Task: estimate the r²SCAN result for Al9 Ni3 Zr2 (C2/c).
Answer: resistivity × MFP, worst axis 49.7 ×10⁻¹⁶ Ω m²

Q: What does r²SCAN+U give for Cr1 Cu2 F6 (Pnnm)?
A: The resistivity × MFP, worst axis is 716 ×10⁻¹⁶ Ω m² and the spin polarisation of the current is 100 %.

Q: What does r²SCAN give for AuSc6Se5 (C2/m)?
A: The resistivity × MFP, worst axis is 38.0 ×10⁻¹⁶ Ω m².

Q: What does r²SCAN give for Al1 In5 La1 (P4/mmm)?
A: The resistivity × MFP, worst axis is 13.3 ×10⁻¹⁶ Ω m².